Calculated properties

[r²SCAN+U] Sr2YCu2CoO7 (Fmmm): μ0M = 0.28 T